[DFT-r2SCAN] La3RuPd (space group P-1): shear modulus G = 15.8 GPa, Young's modulus = 42.3 GPa, Poisson's ratio (μ) = 0.34, density = 7.25 g cm⁻³, bulk modulus B = 40.8 GPa, A_U = 1.1
[r²SCAN+U] MnSnO4 (space group Cmmm): shear modulus G = 110 GPa, Young's modulus = 283 GPa, Poisson's ratio (μ) = 0.29, density = 6.15 g cm⁻³, bulk modulus B = 218 GPa, A_U = 2.0
[r²SCAN+rVV10] Co2PtTe6 (space group P-31m): shear modulus G = 25.7 GPa, Young's modulus = 67.0 GPa, Poisson's ratio (μ) = 0.30, density = 8.53 g cm⁻³, bulk modulus B = 48.6 GPa, A_U = 1.6
[DFT-r2SCAN] DyMn8Si (space group Cmcm): shear modulus G = 51 GPa, Young's modulus = 125 GPa
[DFT-PBEsol] Zr6FeBi2 (space group P-62m): shear modulus G = 59 GPa, Young's modulus = 151 GPa
[DFT-r2SCAN] Sc2TiN3 (space group I4/mmm): shear modulus G = 184 GPa, Young's modulus = 437 GPa
[r²SCAN+rVV10] Sr2SbCl (space group I41/amd): shear modulus G = 19.6 GPa, Young's modulus = 48.5 GPa, Poisson's ratio (μ) = 0.23, density = 4.06 g cm⁻³, bulk modulus B = 29.3 GPa, A_U = 0.90
[DFT-r2SCAN] ordered Hf0.5Ti0.5Mn2 (space group R3m): shear modulus G = 89 GPa
[r²SCAN+U] MgV4O10·4H2O (space group P-1): shear modulus G = 21.8 GPa, Young's modulus = 56.0 GPa, Poisson's ratio (μ) = 0.29, density = 2.61 g cm⁻³, bulk modulus B = 36.7 GPa, A_U = 2.2
[r²SCAN+rVV10] Mg(HSeO3)2·4H2O (space group C2/c): shear modulus G = 10.9 GPa, Young's modulus = 29.4 GPa, Poisson's ratio (μ) = 0.35, density = 2.48 g cm⁻³, bulk modulus B = 31.0 GPa, A_U = 2.4
[DFT-r2SCAN] MgIrIn (space group P42/mmc): shear modulus G = 57.8 GPa, Young's modulus = 148 GPa, Poisson's ratio (μ) = 0.28, density = 8.99 g cm⁻³, bulk modulus B = 111 GPa, A_U = 0.75
[r²SCAN+U] TiNbO4 (space group I41md): shear modulus G = 93 GPa, Young's modulus = 243 GPa
[r²SCAN+rVV10] BaAuBi (space group P63/mmc): shear modulus G = 26.0 GPa, Young's modulus = 65.7 GPa, Poisson's ratio (μ) = 0.27, density = 9.33 g cm⁻³, bulk modulus B = 43.0 GPa, A_U = 0.38
[DFT-r2SCAN] Ni2As (space group Cmc21): shear modulus G = 57 GPa, Young's modulus = 154 GPa
[r²SCAN+rVV10] CaSnP (space group P4/nmm): shear modulus G = 31.8 GPa, Young's modulus = 79.6 GPa, Poisson's ratio (μ) = 0.25, density = 4.15 g cm⁻³, bulk modulus B = 53.5 GPa, A_U = 1.0
[DFT-r2SCAN] Hf3Zn3C (space group Fd-3m): shear modulus G = 94 GPa, Young's modulus = 231 GPa